Simulation summary

r2SCAN+rVV10 run on NbMo₅ (Cmmm, orthorhombic), (112) slab finished: vacuum work function = 3.9 eV